DFT results

Formula; Symmetry; Case; Theory; Remark; Result
Sc5Ga3Al; P6_3/mcm; -; r²SCAN; -; "ρ × λ (worst axis) 41.9 ×10⁻¹⁶ Ω m²; charge-current spin polarization Pj 3 %"
Y3Pd2Ga3Ge; P-62m; -; r²SCAN; -; "hyperbolic bandwidth 0.00 eV; average interband ε₂ between 800 and 2500 nm 37"
VPd3; P6_3/mmc; -; r²SCAN; -; ΔEf -0.28 eV atom⁻¹
SrAg2F6; P2_1/m; -; r2SCAN and HSE06; -; "position of the strongest infrared absorption band 401 cm-1; integrated intensity of the strongest infrared absorption band 412 km/mol; total infrared intensity 1901 km/mol; frequency of the highest polar LO mode 481 cm-1"
RuPdCuGe; F-43m; 99Ru Mössbauer spectrum; r²SCAN; -; "isomer shift (IS) at the Ru site relative to Ru metal -0.67 mm/s; Ru Mössbauer quadrupole coupling constant e²qQ 0.00 mm/s"
In2NAs; P3m1; -3% equibiaxial strain in (10-10); PBEsol; doubtful; "λe-ph 0.278; electron mean free path (EMFP) at 300 K 10.29 nm"
cadmium pyroantimonate; Fd-3m; calculated at 600 K; r²SCAN; -; "Λ_median of heat-carrying phonons 22 nm; median speed of heat-carrying phonons 2.9 km/s; median relaxation time of heat-carrying phonons 7.9 ps"
La2MgIr4Ge3; P-4m2; -; r²SCAN; -; "unscreened intraband plasma energy 3.70 eV; minimum unscreened plasma energy over polarizations 3.31 eV; lowest plasmon energy 15.78 eV; solar absorptance αs (opaque) 48 %; T_lum (film thickness 10 nm) 24 %; hyperbolic bandwidth 0.00 eV"
β-pyrochlore RbOs2O6; -; -; PBEsol; -; "modulus of rigidity 87 GPa; elastic modulus (E) 216 GPa"
MgWPt6; Fm-3m; -; r²SCAN; -; "Im ε_inter at ħω = 0.5 eV 83; Im ε_inter at ħω = 0.75 eV 68; Im ε_inter at ħω = 1 eV 38; Im ε_inter at ħω = 1.25 eV 38; Im ε_inter at ħω = 1.5 eV 36; Im ε_inter at ħω = 2 eV 37"
Ca5Ni2; C2/c; -; r²SCAN; -; "mean Ca Bader volume 19.4 Å^3; mean Ni Bader volume 52.0 Å^3"
LiNbO3-type zinc tin trioxide; -; uniaxially strained by +3% along [1-100]; PBEsol; -; softest optical mode frequency at q = 0 (negative if unstable) 106.2 cm-1
In4P3As; P3m1; -; PET-MAD-S 1.6 (machine-learned potential); -; B0 63 GPa
Ca4Ta2O9; P2_1/c; -; r²SCAN; -; "Ca phonon band center 223 cm-1; Ta phonon band center 177 cm-1; O phonon band center 421 cm-1"
K4IClBr2; I-4; +1.5% biaxial strain in the (001) plane; WC; -; calculated bandgap energy 4.11 eV
Ta2Sb (001); P4/nmm; -; r²SCAN; -; specific surface energy 0.11 J/m²
InSiSe3; P-31m; -; HSE06 with spin–orbit coupling; -; "intrinsic a-axis thermopower at 900 K -685 μV/K; intrinsic c-axis thermopower at 900 K -452 μV/K"
Na3MnO4; I-42m; -; r²SCAN; -; net magnetic moment μ 0.25 Bohr magnetons per atom
HfZr2N4; I-42d; -; r²SCAN; -; calculated bandgap energy 1.08 eV
Cu3AuGe; Cmcm; -; r²SCAN; -; cell volume per atom 13.8 Å³/atom
hexagonal Hf5Si3(0001) grown on cubic Ge(111); -; -; r2SCAN+rVV10; this method failed a lab check: work of separation; W_sep 2.89 J/m²
HoFe5P3; Pnma; -; r²SCAN; -; "Ho 5d partial density of states at the Fermi level per eV per Ho atom 0.28; Fe 3d partial density of states at the Fermi level per eV per Fe atom 0.63; P 3p partial density of states at the Fermi level per eV per P atom 0.14"
BaGa2Te4; Cccm; cell parameters taken from SrGa2Te4; PET-OMat-S (machine-learned potential); without LO-TO splitting; top zone-centre optical mode 228 cm-1
C20H16N2O; P-1; -; r2SCAN+rVV10; -; valence-band separation Ev1 − Ev2 0.02 eV
Ba6Ge2O; P2_1/c; -; r²SCAN; -; net magnetic moment μ 0.00 Bohr magnetons per atom
Ca2AgGaN (010); P2_1/m; 5.4 Å thick film; r2SCAN+SOC; -; electron work function 2.88 eV
YScSb; P4/nmm; -; r²SCAN; -; mean Sc spin moment together with the spin it induces in its surroundings 0.35 Bohr magnetons
PbSi3; P-4m2; -; r²SCAN; -; B0 69 GPa
CuAu4; I4/mmm; -; r²SCAN; -; DOS at the Fermi level 0.27 per eV per atom
SrCa2Mg3; P4/mmm; -; r²SCAN; -; "Im ε_inter at ħω = 0.5 eV 20; Im ε_inter at ħω = 0.75 eV 8.5; Im ε_inter at ħω = 1 eV 11; Im ε_inter at ħω = 1.25 eV 10; Im ε_inter at ħω = 1.5 eV 8.5; Im ε_inter at ħω = 2 eV 10"
SrAg2Al2 (100); I4/mmm; 8.7 Å thick film; r²SCAN; -; "⟨dNN⟩ 2.731 Å; vertical distance between the film's topmost and bottommost nuclei 6.564 Å; shortest interatomic distance 2.542 Å"
Sr2AuP2; C2/m; -; r2SCAN+rVV10; -; C46 -3.1 GPa